First-principles data

compound, space group, functional, result
barium titanium tantalum oxide (Ba2TiTaO6), "Immm, orthorhombic", r²SCAN+U, Bader partial charge averaged over Ba sites 1.58 e; Bader partial charge averaged over Ti sites 2.09 e; Bader partial charge averaged over Ta sites 2.94 e; Bader partial charge averaged over O sites -1.36 e
La3Mg, P4/mmm, r2SCAN, Bader partial charge averaged over La sites 0.19 e; Bader partial charge averaged over Mg sites -0.57 e
Cs2NbAtBr5, "Fmm2, orthorhombic", r²SCAN+rVV10, Bader partial charge averaged over Cs sites 0.85 e; Bader partial charge averaged over Nb sites 1.90 e; Bader partial charge averaged over At sites -0.49 e; Bader partial charge averaged over Br sites -0.62 e
Tl2PdCl4, P4/mmm, r²SCAN+rVV10, Bader partial charge averaged over Tl sites 0.76 e; Bader partial charge averaged over Pd sites 0.65 e; Bader partial charge averaged over Cl sites -0.54 e
magnesium copper gold antimonide (Mg2CuAuSb2), "Pm, monoclinic", r2SCAN, Bader partial charge averaged over Mg sites 1.63 e; Bader partial charge averaged over Cu sites -0.63 e; Bader partial charge averaged over Au sites -1.44 e; Bader partial charge averaged over Sb sites -0.59 e
Y3As2Te, "P-3m1, trigonal", r²SCAN+rVV10, Bader partial charge averaged over Y sites 1.76 e; Bader partial charge averaged over As sites -1.94 e; Bader partial charge averaged over Te sites -1.41 e
Ag4ICl8, "C2/m, monoclinic", r²SCAN+rVV10, Bader partial charge averaged over Ag sites 0.68 e; Bader partial charge averaged over I sites 1.07 e; Bader partial charge averaged over Cl sites -0.48 e
orthorhombic dicobalt silicide, -, r2SCAN, Bader partial charge averaged over Co sites -0.25 e; Bader partial charge averaged over Si sites 0.50 e
C16H12ClFO2S, P-1, r²SCAN+rVV10, Bader partial charge averaged over C sites 0.07 e; Bader partial charge averaged over H sites 0.07 e; Bader partial charge averaged over O sites -1.24 e; Bader partial charge averaged over S sites 1.38 e; Bader partial charge averaged over Cl sites -0.25 e; Bader partial charge averaged over F sites -0.70 e
C14H16N8O4Pt, "P-1, triclinic", r²SCAN+rVV10, Bader partial charge averaged over Pt sites 1.50 e; Bader partial charge averaged over C sites 0.38 e; Bader partial charge averaged over O sites -1.18 e; Bader partial charge averaged over N sites -0.44 e; Bader partial charge averaged over H sites 0.09 e
mercury(II) orthoarsenate, "P2_1/c, monoclinic", r2SCAN, Bader partial charge averaged over Hg sites 1.18 e; Bader partial charge averaged over As sites 2.79 e; Bader partial charge averaged over O sites -1.14 e
Ba-Ca compound BaCa5, "Cmmm, orthorhombic", r2SCAN, Bader partial charge averaged over Ba sites 0.61 e; Bader partial charge averaged over Ca sites -0.12 e
K3ClF6, "P2_1/c, monoclinic", r2SCAN, Bader partial charge averaged over K sites 0.89 e; Bader partial charge averaged over Cl sites 1.20 e; Bader partial charge averaged over F sites -0.65 e
CrTa2Se2S4, R3m, r²SCAN+rVV10, Bader partial charge averaged over Cr sites 1.14 e; Bader partial charge averaged over Ta sites 1.86 e; Bader partial charge averaged over Se sites -0.56 e; Bader partial charge averaged over S sites -0.94 e
Y2Rh5GeB2, P4/mbm, r2SCAN, Bader partial charge averaged over Y sites 1.70 e; Bader partial charge averaged over Rh sites -0.60 e; Bader partial charge averaged over Ge sites 0.03 e; Bader partial charge averaged over B sites -0.23 e
nickel diarsenate, "P1, triclinic", r²SCAN+U, Bader partial charge averaged over Ni sites 1.42 e; Bader partial charge averaged over As sites 2.86 e; Bader partial charge averaged over O sites -1.23 e